| Compound | Space group | Case | Method | Remark | Result |
|---|---|---|---|---|---|
| Hf$_{2}$ZnAl | Amm2 | - | DFT-r2SCAN | - | computed band gap 0.00 eV |
| Al1 Ba1 Ga3 N6 Th1 | No. 1 | - | DFT-PBEsol | - | magnetic moment 0.00 μB/atom |
| Pd8InAl2 | C2/m | - | DFT-r2SCAN | metallic, and in good metals electrons carry most of the heat | bulk over shear modulus 3.47; longitudinal sound speed 4.70 km/s; transverse sound speed 2.15 km/s; mean sound speed 2.42 km/s; Debye temperature 292 K; minimum lattice thermal conductivity 0.82 W/(m K) |
| MgP$_{4}$ (magnesium tetraphosphide) | P2$_{1}$/c | V$_{\mathrm{P}}$ center, lattice site 4e (0.4, 0.61, 0.1), growth environment where the defect forms most readily | r2SCAN with HSE06 band edges | - | formation energy with Fermi level at valence band top (charge +1) 1.10 eV; formation energy with Fermi level at valence band top (charge 0) 1.73 eV; formation energy with Fermi level at valence band top (charge -1) 2.60 eV |
| cubic zirconium nitride (100)/cubic rubidium chloride (100) | - | - | r2SCAN+rVV10 | - | shortest distance across 3.04 Å; interface dipole 1.28 eV |
| CaVRh2 | P4/mmm | - | DFT-r2SCAN | - | bulk modulus 123 GPa |
| C$_{5}$H$_{4}$Cl$_{2}$Cu$_{3}$N$_{3}$ | P2$_{1}$/m | electron transport | r2SCAN + SOC | The undoped crystal's own electrons and holes change the coefficient by 10 μV/K or more up to 10¹⁸ per cm³ at 600 K and up to 10¹⁹ at 900 K, and the second set's often at heavier doping and lower temperature too. Those values hang on the gap, and on giving electrons and holes the same relaxation time. r2SCAN usually makes a gap too narrow. HSE06 gives these bands a gap of 2.11 eV | Seebeck coefficient at 900 K (doping 1e+18 per cm³) -457 μV/K; Seebeck coefficient at 900 K (doping 1e+19 per cm³) -486 μV/K; Seebeck coefficient at 900 K (doping 1e+20 per cm³) -342 μV/K; Seebeck coefficient at 900 K (doping 1e+21 per cm³) -145 μV/K |
| Nb4CP2N | P-3m1 | - | PET-OMat-S (machine-learned potential) | - | shear modulus (Hill average) 92.04 GPa; Young's modulus (Hill average) 239.9 GPa; elastic constant C11 298.7 GPa; elastic constant C12 111.9 GPa; elastic constant C13 185.6 GPa; elastic constant C33 275.2 GPa |